Cs2Ba4CuZn4Ge4Si25 (I-4) | r²SCAN, harmonic | first phonon band gap edge ratio from r2SCAN (upper/lower, 1 when there is no gap) 1.04 | vibrational zero-point energy at the r²SCAN level 42.5 meV per atom | vib. entropy (298 K, r2SCAN) 1132 J/(mol K)
Co2PtNiN (P4/mmm), at 10 GPa | PBEsol+DMFT | electronic heat capacity coefficient 58.15 mJ/(mol K²)
Al4 La1 Nb2 (100) surface (#139), 3.5 Å thick film | PBEsol+DMFT | electronic heat capacity coefficient 26.187 mJ/(mol K²)
1T-VTe₂, biaxial ε_∥ = -1.5%, (0001) plane | PBEsol+DMFT | electronic heat capacity coefficient 16.623 mJ/(mol K²)
Al2 As1 Bi3 In2 (#115) | PET-OMAD-S (machine-learned potential) | wavenumber of the lowest-lying optical phonon at the Brillouin zone centre (negative if imaginary) 27.66 1/cm | average linear CTE at 300 K 5.699 ×10⁻⁶ K⁻¹ | average Grüneisen parameter at 300 K 0.596 | C_p at 300 K 190.64 J/(mol K) | 298.15 K entropy 344.72 J/(mol K)
Ga2 Pd1 Pt3 Y2 (#156) | PBEsol+DMFT | electronic heat capacity coefficient 9.280 mJ/(mol K²)
Rh2 Y2 Zr3 (#12) | r2SCAN | energy above the convex hull 57 meV per atom | energy of cohesion 5.68 eV per atom | DOS at the Fermi level 0.95 per eV per atom | Sommerfeld constant without mass enhancement 15.68 mJ/(mol K²) | mass density 6.82 g/cm3
In1 Nb6 Sn1 (#200) | PBEsol+DMFT | electronic heat capacity coefficient 40.688 mJ/(mol K²)
Ir3 O12 Sr4 Zn1 (#2) | r2SCAN | energy above the convex hull 25 meV per atom | energy of cohesion 5.11 eV per atom | DOS at the Fermi level 0.15 per eV per atom | Sommerfeld constant without mass enhancement 7.0 mJ/(mol K²) | mass density 7.99 g/cm3 | formation energy with SOC -1.920 eV per atom
ordered Hf₀.₅Ti₀.₅Si (#11) | r2SCAN | energy above the convex hull 23 meV per atom | energy of cohesion 5.90 eV per atom | DOS at the Fermi level 0.23 per eV per atom | Sommerfeld constant without mass enhancement 1.06 mJ/(mol K²) | mass density 7.38 g/cm3 | formation energy with SOC -0.807 eV per atom
Fe2 Ge1 Hf1 (110) surface (#225), 4.2 Å thick film | PBEsol+DMFT | electronic heat capacity coefficient 35.808 mJ/(mol K²)
Mo3 Zr1 (#123) | r2SCAN | energy above the convex hull 103 meV per atom | energy of cohesion 5.64 eV per atom | DOS at the Fermi level 0.72 per eV per atom | Sommerfeld constant without mass enhancement 6.76 mJ/(mol K²) | mass density 9.26 g/cm3
Ba6 Lu2 O18 W3 (#166) | r2SCAN | constant-volume heat capacity (Cv, 50 K) 151 J/(mol K) | constant-volume heat capacity (Cv, 100 K) 319 J/(mol K) | constant-volume heat capacity (Cv, 200 K) 499 J/(mol K) | constant-volume heat capacity (Cv, 298 K) 589 J/(mol K) | constant-volume heat capacity (Cv, 600 K) 682 J/(mol K) | constant-volume heat capacity (Cv, 1000 K) 708 J/(mol K)
La10 N3 Si8 (#189) | r2SCAN | energy above the convex hull 0.0 meV per atom | energy of cohesion 5.37 eV per atom | DOS at the Fermi level 0.28 per eV per atom | Sommerfeld constant without mass enhancement 14.1 mJ/(mol K²) | mass density 5.47 g/cm3
Cd1 Ga4 Sb4 Se1 (#160) | r²SCAN+rVV10 | constant-volume heat capacity (Cv, 50 K) 95 J/(mol K) | constant-volume heat capacity (Cv, 100 K) 173 J/(mol K) | constant-volume heat capacity (Cv, 200 K) 225 J/(mol K) | constant-volume heat capacity (Cv, 298 K) 238 J/(mol K) | constant-volume heat capacity (Cv, 600 K) 246 J/(mol K) | constant-volume heat capacity (Cv, 1000 K) 248 J/(mol K)
Sc6InAl5 (Immm) | r2SCAN | energy above the convex hull 27 meV per atom | energy of cohesion 4.17 eV per atom | DOS at the Fermi level 0.38 per eV per atom | Sommerfeld constant without mass enhancement 10.8 mJ/(mol K²) | mass density 3.65 g/cm3
MoSi2-type Ti₂Zn (#139) | r²SCAN, harmonic | first phonon band gap edge ratio from r2SCAN (upper/lower, 1 when there is no gap) 1 | vibrational zero-point energy at the r²SCAN level 34.8 meV per atom | vib. entropy (298 K, r2SCAN) 91.2 J/(mol K)
Pb1 Se3 Sn2 (#164) | PET-OMAD-S (machine-learned potential) | 298.15 K entropy 300.78 J/(mol K)
L12 AuNi₃ | PBEsol+DMFT | electronic heat capacity coefficient 78.04 mJ/(mol K²)
ordered AlSb₀.₅As₀.₅ (#115) | r²SCAN+rVV10 | 300 K volume 25.98 Å³/atom | crystal density (300 K) 4.01 g/cm3 | static-lattice bulk modulus 66 GPa | K(T = 0 K) 65 GPa | K(T = 300 K) 64 GPa | heat capacity C_p at 300 K 44.8 J/(mol K)
Cu2 Se1 Si1 Te2 (#36) | r²SCAN, harmonic, at constant volume | C_v (r2SCAN, harmonic, T = 298 K) 141.0 J/(mol K)
Ba5 Ga1 Zn4 (#123) | r2SCAN | energy above the convex hull 51 meV per atom | energy of cohesion 2.09 eV per atom | DOS at the Fermi level 0.67 per eV per atom | Sommerfeld constant without mass enhancement 15.9 mJ/(mol K²) | mass density 5.00 g/cm3
F7 Sb1 Zn1 (#74) | r2SCAN | vibrational entropy at 50 K 35.1 J/(mol K) | vibrational entropy at 100 K 86.4 J/(mol K) | vibrational entropy at 200 K 175.5 J/(mol K) | vibrational entropy at 298 K 243.0 J/(mol K) | vibrational entropy at 600 K 383.4 J/(mol K) | vibrational entropy at 1000 K 494.1 J/(mol K)
Ag1 O4 Ru1 (#2) | PBEsol+DMFT | electronic heat capacity coefficient 10.248 mJ/(mol K²)